Simulation summary

* CaPd$_6$Bi$_6$ in Immm: r²SCAN per-atom electron population of the occupied Pd(4d) states 9.4, normalized first moment of the occupied Pd 4d projected density of states about E$_F$ -2.83 eV, per-atom electron population of the occupied Bi(6s) states 1.8, normalized first moment of the occupied Bi 6s projected density of states about E$_F$ -11.12 eV, per-atom electron population of the occupied Bi(6p) states 3.2, normalized first moment of the occupied Bi 6p projected density of states about E$_F$ -3.48 eV
* Sc$_6$ZnGa$_5$ in Cmmm: r²SCAN per-atom electron population of the occupied Sc(3d) states 2.0, normalized first moment of the occupied Sc 3d projected density of states about E$_F$ -1.91 eV, per-atom electron population of the occupied Zn(3d) states 9.9, normalized first moment of the occupied Zn 3d projected density of states about E$_F$ -7.55 eV, per-atom electron population of the occupied Ga(4s) states 1.2, normalized first moment of the occupied Ga 4s projected density of states about E$_F$ -6.75 eV
* BaAg$_2$In$_5$ in Immm: r²SCAN per-atom electron population of the occupied Ba(5p) states 6.0, normalized first moment of the occupied Ba 5p projected density of states about E$_F$ -14.14 eV, per-atom electron population of the occupied Ag(4d) states 9.8, normalized first moment of the occupied Ag 4d projected density of states about E$_F$ -5.42 eV, per-atom electron population of the occupied In(5s) states 1.3, normalized first moment of the occupied In 5s projected density of states about E$_F$ -5.37 eV
* Sr$_2$BiSbSe$_5$ in Cmc2$_1$: r²SCAN+rVV10 per-atom electron population of the occupied Se(4p) states 4.9, occupied Se 4p band centre relative to the VBM -3.23 eV
* Ba$_2$AgPuO$_6$ in C2/m: r²SCAN+U per-atom electron population of the occupied Pu(5f) states 4.8, occupied Pu 5f band centre relative to the VBM -2.54 eV, per-atom electron population of the occupied O(2p) states 4.8, occupied O 2p band centre relative to the VBM -2.84 eV
* BaSr$_3$Ir in P2$_1$: r²SCAN+rVV10 per-atom electron population of the occupied Ba(5p) states 6.0, normalized first moment of the occupied Ba 5p projected density of states about E$_F$ -14.12 eV, per-atom electron population of the occupied Ir(5d) states 8.9, normalized first moment of the occupied Ir 5d projected density of states about E$_F$ -1.82 eV
* C$_{15}$H$_{19}$CoO in P-1: r²SCAN+rVV10 per-atom electron population of the occupied Co(3d) states 7.7, occupied Co 3d band centre relative to the VBM -0.71 eV, per-atom electron population of the occupied H(1s) states 0.7, occupied H 1s band centre relative to the VBM -5.74 eV, per-atom electron population of the occupied C(2p) states 2.9, occupied C 2p band centre relative to the VBM -5.22 eV
* EuZrI$_6$ in C2/c: r²SCAN+rVV10 per-atom electron population of the occupied Eu(5d) states 1.4, per-atom electron population of the occupied Eu(4f) states 6.9, occupied Eu 4f band centre relative to the VBM -0.08 eV, per-atom electron population of the occupied Zr(4d) states 2.6, per-atom electron population of the occupied I(5p) states 5.2, occupied I 5p band centre relative to the VBM -3.17 eV
* D019 Co$_3$Pt: r²SCAN per-atom electron population of the occupied Co(3d) states 7.7, normalized first moment of the occupied Co 3d projected density of states about E$_F$ -2.71 eV, per-atom electron population of the occupied Pt(5d) states 9.1, normalized first moment of the occupied Pt 5d projected density of states about E$_F$ -3.89 eV
* LaNiAgGe$_2$ in I-4m2: r²SCAN per-atom electron population of the occupied Ag(4d) states 9.7, normalized first moment of the occupied Ag 4d projected density of states about E$_F$ -5.66 eV, per-atom electron population of the occupied Ge(4s) states 1.4, normalized first moment of the occupied Ge 4s projected density of states about E$_F$ -8.92 eV, per-atom electron population of the occupied Ge(4p) states 3.0, normalized first moment of the occupied Ge 4p projected density of states about E$_F$ -3.05 eV
* Ta$_5$Sb$_4$ in I4/m: r²SCAN per-atom electron population of the occupied Ta(5d) states 4.2, normalized first moment of the occupied Ta 5d projected density of states about E$_F$ -2.34 eV, per-atom electron population of the occupied Sb(5s) states 1.6, normalized first moment of the occupied Sb 5s projected density of states about E$_F$ -9.92 eV, per-atom electron population of the occupied Sb(5p) states 3.4, normalized first moment of the occupied Sb 5p projected density of states about E$_F$ -3.67 eV
* BaCu$_3$ in R-3m: r²SCAN per-atom electron population of the occupied Ba(5p) states 6.0, normalized first moment of the occupied Ba 5p projected density of states about E$_F$ -14.06 eV, per-atom electron population of the occupied Cu(3d) states 9.8, normalized first moment of the occupied Cu 3d projected density of states about E$_F$ -2.90 eV
* Ni5Pd3 in P4/mmm: r²SCAN per-atom electron population of the occupied Ni(3d) states 8.8, normalized first moment of the occupied Ni 3d projected density of states about E$_F$ -2.22 eV, per-atom electron population of the occupied Pd(4d) states 9.3, normalized first moment of the occupied Pd 4d projected density of states about E$_F$ -2.86 eV
* Zr$_3$Ti$_{13}$ in Amm2: r²SCAN per-atom electron population of the occupied Zr(4d) states 3.3, normalized first moment of the occupied Zr 4d projected density of states about E$_F$ -1.68 eV, per-atom electron population of the occupied Ti(3d) states 2.9, normalized first moment of the occupied Ti 3d projected density of states about E$_F$ -1.35 eV
* Co$_3$(PO$_4$)$_4$ in P2$_1$/c: r²SCAN+U per-atom electron population of the occupied Co(3d) states 6.7, occupied Co 3d band centre relative to the VBM -4.76 eV, per-atom electron population of the occupied P(3p) states 1.0, occupied P 3p band centre relative to the VBM -4.96 eV, per-atom electron population of the occupied O(2p) states 4.9, occupied O 2p band centre relative to the VBM -2.93 eV
* NiRhPtAl in I-4m2: r²SCAN per-atom electron population of the occupied Al(3p) states 2.2, normalized first moment of the occupied Al 3p projected density of states about E$_F$ -4.35 eV
* Ca2YPt4Ga3 in P-4m2: r²SCAN per-atom electron population of the occupied Y(4d) states 2.2, normalized first moment of the occupied Y 4d projected density of states about E$_F$ -2.96 eV, per-atom electron population of the occupied Pt(5d) states 9.1, normalized first moment of the occupied Pt 5d projected density of states about E$_F$ -3.63 eV, per-atom electron population of the occupied Ga(4s) states 1.3, normalized first moment of the occupied Ga 4s projected density of states about E$_F$ -6.88 eV
* Sr$_3$MnSn$_2$O$_9$ in P-3m1: r²SCAN+U per-atom electron population of the occupied O(2p) states 5.2, occupied O 2p band centre relative to the VBM -2.12 eV
* Ba$_3$Rh$_2$Au$_2$ in C2/m: r²SCAN per-atom electron population of the occupied Ba(5p) states 6.0, normalized first moment of the occupied Ba 5p projected density of states about E$_F$ -13.83 eV, per-atom electron population of the occupied Rh(4d) states 8.6, normalized first moment of the occupied Rh 4d projected density of states about E$_F$ -2.15 eV, per-atom electron population of the occupied Au(5d) states 9.8, normalized first moment of the occupied Au 5d projected density of states about E$_F$ -4.43 eV
* La$_3$Cr$_2$C$_6$ in P6$_3$/m: r²SCAN per-atom electron population of the occupied La(5d) states 1.9, occupied La 5d band centre relative to the VBM -3.02 eV, per-atom electron population of the occupied La(4f) states 0.2, occupied La 4f band centre relative to the VBM -1.96 eV, per-atom electron population of the occupied Cr(3d) states 4.9, occupied Cr 3d band centre relative to the VBM -2.12 eV
* Rb3NiF7 in P4/mbm: r²SCAN+U per-atom electron population of the occupied Rb(4p) states 6.0, occupied Rb 4p band centre relative to the VBM -7.82 eV, per-atom electron population of the occupied Ni(3d) states 7.7, occupied Ni 3d band centre relative to the VBM -4.89 eV, per-atom electron population of the occupied F(2p) states 5.6, occupied F 2p band centre relative to the VBM -2.68 eV
* Nb$_6$PtSb in Pm-3: r²SCAN per-atom electron population of the occupied Nb(4d) states 4.3, normalized first moment of the occupied Nb 4d projected density of states about E$_F$ -2.16 eV, per-atom electron population of the occupied Pt(5d) states 8.7, normalized first moment of the occupied Pt 5d projected density of states about E$_F$ -4.13 eV, per-atom electron population of the occupied Sb(5s) states 1.3, normalized first moment of the occupied Sb 5s projected density of states about E$_F$ -10.96 eV
* Cs$_5$TcO$_4$F$_2$ in Amm2: r²SCAN+rVV10 per-atom electron population of the occupied F(2p) states 5.8, occupied F 2p band centre relative to the VBM -4.75 eV
* C$_5$H$_5$CuN$_4$ in Pca2$_1$: r²SCAN+rVV10 per-atom electron population of the occupied H(1s) states 0.5, occupied H 1s band centre relative to the VBM -7.52 eV
* Ca$_4$PdCu in C2/c: r²SCAN per-atom electron population of the occupied Pd(4d) states 9.7, normalized first moment of the occupied Pd 4d projected density of states about E$_F$ -3.06 eV, per-atom electron population of the occupied Cu(3d) states 9.9, normalized first moment of the occupied Cu 3d projected density of states about E$_F$ -2.88 eV
* Pb$_2$GeS$_4$ in P2$_1$/c: r²SCAN+rVV10 per-atom electron population of the occupied Pb(6s) states 1.9, occupied Pb 6s band centre relative to the VBM -6.70 eV, per-atom electron population of the occupied Pb(6p) states 1.5, per-atom electron population of the occupied Ge(4s) states 1.2, occupied Ge 4s band centre relative to the VBM -9.99 eV, per-atom electron population of the occupied Ge(4p) states 2.2
* ScZr2C2 in Immm: r²SCAN per-atom electron population of the occupied Sc(3d) states 1.7, normalized first moment of the occupied Sc 3d projected density of states about E$_F$ -1.99 eV, per-atom electron population of the occupied Zr(4d) states 2.8, per-atom electron population of the occupied C(2p) states 3.4, normalized first moment of the occupied C 2p projected density of states about E$_F$ -2.75 eV
* MgTiRhPt in F-43m: r²SCAN per-atom electron population of the occupied Ti(3d) states 2.8, normalized first moment of the occupied Ti 3d projected density of states about E$_F$ -2.94 eV, per-atom electron population of the occupied Rh(4d) states 8.6, normalized first moment of the occupied Rh 4d projected density of states about E$_F$ -2.98 eV, per-atom electron population of the occupied Pt(5d) states 9.1, normalized first moment of the occupied Pt 5d projected density of states about E$_F$ -4.36 eV
* Nb$_4$Ir$_5$In in P4/mmm: r²SCAN per-atom electron population of the occupied In(5p) states 2.2, normalized first moment of the occupied In 5p projected density of states about E$_F$ -4.64 eV
* Pd$_8$Ag$_2$Al in C2/m: r²SCAN per-atom electron population of the occupied Pd(4d) states 9.4, normalized first moment of the occupied Pd 4d projected density of states about E$_F$ -2.45 eV, per-atom electron population of the occupied Ag(4d) states 9.8, normalized first moment of the occupied Ag 4d projected density of states about E$_F$ -4.30 eV, per-atom electron population of the occupied Al(3p) states 1.9, normalized first moment of the occupied Al 3p projected density of states about E$_F$ -3.88 eV
* Ba$_2$CaPt$_4$Ga$_3$ in P-4m2: r²SCAN per-atom electron population of the occupied Ga(4p) states 2.4, normalized first moment of the occupied Ga 4p projected density of states about E$_F$ -3.03 eV
* SrInI$_3$ in Cmcm: r²SCAN+rVV10 per-atom electron population of the occupied In(5s) states 2.0, occupied In 5s band centre relative to the VBM -2.52 eV, per-atom electron population of the occupied In(5p) states 0.9, per-atom electron population of the occupied I(5p) states 5.6, occupied I 5p band centre relative to the VBM -1.71 eV